With r²SCAN, we obtain for Cs2Zn7CdP2As4 (space group Fmm2) a volume of the conventional unit cell of 1487 Å³ and a number of atoms in the cell of 64.

Calculations on SrCuAsF (space group P4/nmm) with PET-MAD-S 1.6 (machine-learned potential) yield a volume of the conventional unit cell of 145.3 Å³, a number of atoms in the cell of 8 and a volume per atom of 18.16 Å³.

With r²SCAN, we obtain for Mo2AlB2 (space group P4/mbm) a cell volume (Z = 2) of 108.2 Å³.

Calculations on LaNbO4 (lanthanum niobate) (space group I4_1/a) with HSE yield a unit-cell volume of 337.7 Å³ and a number of formula units Z of 4.